{"formula": "PdNiF6", "sg": "R-3", "case": "(01-12) facet, terminated by a half-occupied layer of F, with 2 F and NiPd beneath, from the bulk band edges", "xc": "hybrid DFT (HSE06)", "surface electron affinity [eV]": 7.00}
{"formula": "AlTa4C2", "sg": "Cmcm", "xc": "DFT (r2SCAN)", "resistivity times mean free path along worst axis [×10⁻¹⁶ Ω m²]": 35.5}
{"formula": "Mo2RhAl9", "sg": "P312", "xc": "PET-MAD-S 1.6 (machine-learned potential)", "bulk modulus [GPa]": 119}
{"formula": "Cr4FeNiS8", "sg": "F-43m", "xc": "DFT (r2SCAN)", "colour CIELAB (L*)": 62, "colour CIELAB (a*)": 3, "colour CIELAB (b*)": 0.00, "colour CIELAB (C*)": 3}
{"formula": "pyrochlore scandium disilicate", "sg": "Fd-3m", "xc": "DFT (r2SCAN)", "remark": "has imaginary modes", "most imaginary phonon frequency [cm-1]": -32, "highest phonon frequency [cm-1]": 938, "highest longitudinal phonon frequency at gamma [cm-1]": 881}
{"formula": "CuLaMgP2", "sg": "P3m1", "xc": "hybrid DFT (HSE06)", "electron effective mass [electron masses]": 0.50}
{"formula": "Ga2ZnY3", "sg": "I4/mmm", "case": "(001) in-plane biaxial strain of +3%", "xc": "SCAN+rVV10", "density of states within about 0.4 eV of the Fermi level [states/eV per atom]": 0.577}
{"formula": "PtNi4W", "sg": "F-43m", "xc": "DFT (r2SCAN)", "bulk modulus [GPa]": 276}